{"formula": "LaTe3", "sg": "Cmcm", "case": "no spin", "xc": "r2SCAN+rVV10", "formation energy per atom [eV per atom]": -1.25}
{"formula": "SnBr2", "sg": "P-3m1", "xc": "DFT-r2SCAN", "formation energy per atom [eV per atom]": -0.79, "experiment": "SnBr2 (Pnma): formation enthalpy -264.8 kJ/mol (298 K)"}